[r²SCAN] La4Rh2Sn (Cc): hull distance = 64 meV per atom, cohesive energy (E_coh) = 5.01 eV atom⁻¹, total density of states (TDOS) at E_F = 0.67 per eV per atom, bare electronic specific heat coefficient γ = 11.06 mJ/(mol K²), density = 7.34 g/cc, ΔH_f (incl. SOC) = -0.747 eV atom⁻¹
[r²SCAN] SrIrAs (P2_13): hull distance = 0.0 meV per atom, cohesive energy (E_coh) = 4.83 eV atom⁻¹, total density of states (TDOS) at E_F = 0.21 per eV per atom, bare electronic specific heat coefficient γ = 1.47 mJ/(mol K²), density = 8.42 g/cc, ΔH_f (incl. SOC) = -0.882 eV atom⁻¹
[r²SCAN] CaAuAl4 (Cmcm): hull distance = 56 meV per atom, cohesive energy (E_coh) = 3.71 eV atom⁻¹, total density of states (TDOS) at E_F = 0.24 per eV per atom, bare electronic specific heat coefficient γ = 3.42 mJ/(mol K²), density = 4.98 g/cc, ΔH_f (incl. SOC) = -0.416 eV atom⁻¹
[r²SCAN] Ag13Al5 (Pm): hull distance = 14 meV per atom, cohesive energy (E_coh) = 3.12 eV atom⁻¹, total density of states (TDOS) at E_F = 0.22 per eV per atom, bare electronic specific heat coefficient γ = 9.2 mJ/(mol K²), density = 8.54 g/cc
[r²SCAN] MoCrB (Pnma): hull distance = 35 meV per atom, cohesive energy (E_coh) = 5.42 eV atom⁻¹, total density of states (TDOS) at E_F = 0.62 per eV per atom, bare electronic specific heat coefficient γ = 4.41 mJ/(mol K²), density = 8.25 g/cc
[r²SCAN] Ti5MoNi4 (P4/mmm): hull distance = 54 meV per atom, cohesive energy (E_coh) = 5.06 eV atom⁻¹, total density of states (TDOS) at E_F = 0.90 per eV per atom, bare electronic specific heat coefficient γ = 21.1 mJ/(mol K²), density = 6.82 g/cc
[r²SCAN] AlSnO(BO3) (Pnma): Cv (T = 50 K) = 14.0 J/(mol K), Cv (T = 100 K) = 38.5 J/(mol K), Cv (T = 200 K) = 82.6 J/(mol K), Cv (T = 298 K) = 111.3 J/(mol K), Cv (T = 600 K) = 149.8 J/(mol K), Cv (T = 1000 K) = 164.5 J/(mol K)
[r²SCAN] MnAm6Ge2S14 (P3): hull distance = 0.0 meV per atom, cohesive energy (E_coh) = 4.40 eV atom⁻¹, total density of states (TDOS) at E_F = 0.59 per eV per atom, bare electronic specific heat coefficient γ = 32.2 mJ/(mol K²), density = 6.81 g/cc, ΔH_f (incl. SOC) = -1.556 eV atom⁻¹
[r2SCAN+rVV10] Ag2SnTeSe2 (Cmc2_1): Cv (T = 50 K) = 76.8 J/(mol K), Cv (T = 100 K) = 117.6 J/(mol K), Cv (T = 200 K) = 139.8 J/(mol K), Cv (T = 298 K) = 145.2 J/(mol K), Cv (T = 600 K) = 148.2 J/(mol K), Cv (T = 1000 K) = 149.4 J/(mol K)
[r²SCAN] ZrCrFe (C2/m): hull distance = 107 meV per atom, cohesive energy (E_coh) = 4.61 eV atom⁻¹, total density of states (TDOS) at E_F = 0.69 per eV per atom, bare electronic specific heat coefficient γ = 4.86 mJ/(mol K²), density = 7.07 g/cc
[PBEsol+DMFT] V2WSi6 (C222): γ_el = 12.438 mJ/(mol K²)
[r2SCAN+rVV10] AcPdSb (P6_3/mmc): hull distance = 0.0 meV per atom, cohesive energy (E_coh) = 4.94 eV atom⁻¹, total density of states (TDOS) at E_F = 0.13 per eV per atom, bare electronic specific heat coefficient γ = 0.90 mJ/(mol K²), density = 9.30 g/cc, ΔH_f (incl. SOC) = -1.248 eV atom⁻¹